{"compound": "monoclinic As2Se3", "space_group": "No. 14", "system": "Se-site vacancy, on the 4e position, fractional coordinates 0.13, 0.62, 0.6", "method": "r2SCAN+rVV10 with HSE06 band edges", "remark": "further charges may be stable", "zero phonon line (electron capture at charge +2) [eV]": 1.47, "relaxation energy (electron capture at charge +2) [eV]": 0.55, "mean phonon energy (electron capture at charge +2) [meV]": 9, "lower bound on the Huang Rhys factor (electron capture at charge +2)": 62.0, "classical barrier to nonradiative capture (electron capture at charge +2) [eV]": 0.38, "emission peak if radiative (electron capture at charge +2) [eV]": 0.92}
{"compound": "Ta2V3Al", "space_group": "No. 166", "method": "DFT-PBEsol", "density of states within about 0.4 eV of the Fermi level [states/eV per atom]": 1.047, "highest zone-centre vibration of the computed cell [cm⁻¹]": 467.4}
{"compound": "monoclinic InSe", "method": "evGW0@r2SCAN", "calculated band gap [eV]": 1.81, "lab value": "InSe (γ, R3m): band gap 1.29 eV"}
{"compound": "ZnInGaO4", "space_group": "No. 160", "system": "Ce dopant on a Ga site, growth conditions most conducive to defect formation", "method": "r2SCAN with HSE06 band edges", "remark": "further charges may be stable", "formation energy with Fermi level in mid gap [eV]": 0.74}
{"compound": "Ba4InSbO8", "space_group": "No. 65", "method": "GW (G0W0@HSE06)", "calculated band gap [eV]": 5.03}
{"compound": "Bi2ZnB2O7", "space_group": "No. 32", "method": "DFT (r2SCAN)", "mean Bader charge (Bi) [e]": 2.00, "mean Bader charge (Zn) [e]": 1.35, "mean Bader charge (B) [e]": 2.42, "mean Bader charge (O) [e]": -1.46}
{"compound": "SrV6O11", "space_group": "No. 9", "method": "r2SCAN+U", "rms displacement along one axis at 0 K (Sr) [Å]": 0.044, "rms displacement along one axis at 0 K (V) [Å]": 0.038, "rms displacement along one axis at 0 K (O) [Å]": 0.054}
{"compound": "Sr2Sc3Bi4", "space_group": "P21/c", "method": "r2SCAN+rVV10", "resistivity times mean free path along worst axis [×10⁻¹⁶ Ω m²]": 121, "spin polarisation of current [%]": 95}
{"compound": "CoBe5", "space_group": "F-43m", "method": "DFT (r2SCAN)", "net moment [μB per atom]": 0.02}
{"compound": "Ca3Ag2Al", "space_group": "No. 123", "method": "DFT (r2SCAN)", "states at the Fermi level per eV per atom of its element (Ca 3d)": 0.59, "states at the Fermi level per eV per atom of its element (Ag 4d)": 0.029, "states at the Fermi level per eV per atom of its element (Al 3p)": 0.66}
{"compound": "P4/nmm SmSF(001)/Fm-3m Na2S(110) junction, coincidence cell 2", "method": "r2SCAN+rVV10", "work of separation [J/m²]": 0.451, "shortest distance across [Å]": 2.76, "interface dipole [eV]": 1.97}
{"compound": "K2SrUSe4", "space_group": "No. 10", "method": "r2SCAN+rVV10", "energy above hull [meV/atom]": 7, "cohesive energy [eV/atom]": 4.37, "density [g/cm³]": 4.84}
{"compound": "Y2Ru2Al", "space_group": "No. 71", "method": "DFT (r2SCAN)", "highest mode slope [cm-1/GPa]": 6.6, "highest mode Gruneisen parameter": 2.28, "least Gruneisen parameter of modes from 50 cm-1": -0.6, "bulk modulus [GPa]": 110}
{"compound": "Lu2S2O6ClF", "space_group": "Pm", "method": "DFT-PBEsol", "static permittivity": 7.5}
{"compound": "LiLa2Rh4As3", "space_group": "No. 115", "method": "DFT (r2SCAN)", "plasma frequency [eV]": 2.54, "rms Fermi velocity [×10⁵ m/s]": 3.53, "resistivity times mean free path [×10⁻¹⁶ Ω m²]": 30.3, "lowest plasma frequency [eV]": 1.82, "highest plasma frequency [eV]": 2.84, "resistivity times mean free path along best axis [×10⁻¹⁶ Ω m²]": 24.8}
{"compound": "BaCa2SeO6", "space_group": "R-3", "system": "-1% biaxial strain in the (0001) plane", "method": "r2SCAN+D4", "mean electronic relative permittivity": 3.563, "long-wavelength refractive index (mean over directions)": 1.888, "birefringence (extraordinary less ordinary index)": -0.013}
{"compound": "Sr2USe4", "space_group": "Pbam", "method": "hybrid DFT (HSE06)", "calculated band gap [eV]": 2.38}
{"compound": "TlFe2PdCl8", "space_group": "C2/m", "method": "r2SCAN+U+rVV10", "mean Bader basin volume (Tl) [Å³]": 32.0, "mean Bader basin volume (Fe) [Å³]": 11.1, "mean Bader basin volume (Pd) [Å³]": 20.8, "mean Bader basin volume (Cl) [Å³]": 29.5}
{"compound": "cubic BaCl2", "system": "calculated at 300 K", "method": "r2SCAN+rVV10", "frequency below which heat is carried in 100 nm grains (50%) [cm-1]": 60, "frequency below which heat is carried in 100 nm grains (90%) [cm-1]": 143}
{"compound": "C4H5LiO6", "space_group": "No. 4", "method": "r2SCAN+rVV10", "elastic constant (C46) [GPa]": -3.5}
{"compound": "Zr2CP", "space_group": "No. 194", "method": "DFT (r2SCAN)", "plasma frequency [eV]": 4.25, "rms Fermi velocity [×10⁵ m/s]": 5.08, "resistivity times mean free path [×10⁻¹⁶ Ω m²]": 14.2, "lowest plasma frequency [eV]": 2.07, "highest plasma frequency [eV]": 4.99, "resistivity times mean free path along best axis [×10⁻¹⁶ Ω m²]": 10.2}
{"compound": "Zr2In3", "space_group": "No. 83", "method": "DFT (r2SCAN)", "mean Bader basin volume (Zr) [Å³]": 18.2, "mean Bader basin volume (In) [Å³]": 24.8}
{"compound": "Ta2RhTe6", "space_group": "No. 12", "method": "hybrid DFT (HSE06)", "density of states within about 0.2 eV of the Fermi level [states/eV per atom]": 0.417}
{"compound": "Hf0.74Si0.26O1.687N0.209 glass", "method": "r2SCAN+rVV10", "remark": "a learned potential made the glass", "density [g/cm³]": 7.58}